DFT results

Formula & Symmetry & Case & Method & Remark & Result \\
\hline
Cu3POSe3 & Cm & p-type transport & r2SCAN+SOC & The undoped crystal's own electrons and holes change the coefficient by 10 μV/K or more up to 10¹⁸ per cm³ at 600 K and up to 10¹⁹ at 900 K, and the second set's often at heavier doping and lower temperature too. Those values, of which some even have their sign reversed, hang on the gap, and on giving electrons and holes the same relaxation time. r2SCAN usually makes a gap too narrow. HSE06 gives these bands a gap of 1.28 eV & (S²σ/τ)_max at T = 300 K 3.9 ×10¹⁰ W/(m K² s); (S²σ/τ)_max at T = 600 K 12 ×10¹⁰ W/(m K² s); (S²σ/τ)_max at T = 900 K 23 ×10¹⁰ W/(m K² s) \\
Y2ZnSe4 & Fd-3m & - & r2SCAN+rVV10 & - & specific heat capacity at constant volume c_V (T = 298 K) 0.299 J g⁻¹ K⁻¹ \\
K4CeAc3S8 & R-3m & - & r2SCAN+rVV10 & - & average atomic basin volume of potassium from Bader analysis 21.7 Å^3; average atomic basin volume of cerium from Bader analysis 21.1 Å^3; average atomic basin volume of actinium from Bader analysis 25.0 Å^3; average atomic basin volume of sulfur from Bader analysis 37.1 Å^3 \\
Y6GeC2S3 & C2/m & - & r²SCAN & - & volume-normalized absorption cross section of a small nanosphere in water (400–700 nm) 14 μm²/μm³; volume-normalized absorption cross section of a small nanosphere in water (700–1350 nm) 6.1 μm²/μm³ \\
Mn5OF11 & P1 & - & r2SCAN+U & - & average atomic basin volume of manganese from Bader analysis 8.9 Å^3; average atomic basin volume of oxygen from Bader analysis 14.7 Å^3; average atomic basin volume of fluorine from Bader analysis 15.1 Å^3 \\
amorphous Ti39Al30W25Ta6 & - & - & r²SCAN & a learned potential made the glass & mass density ρ_m 8.410 g cm⁻³; average coordination number 12.33; average bond length 2.855 Å; energy of formation -0.031 eV/atom \\
AgRhS2 & P63/mmc & - & r2SCAN+SOC & - & SOC-induced valence-band spin splitting 0.00 meV; k-linear spin-splitting coefficient of the valence band 0.00 eV Å; conduction-band spin splitting 0.00 meV; spin-splitting coefficient α for conduction electrons 0.00 eV Å \\
CdGeAsP & I212121 & point defect H_{i}, under the most favorable growth conditions for the defect & r2SCAN with HSE06 band edges & - & formation energy for E_F in the middle of the band gap 1.21 eV \\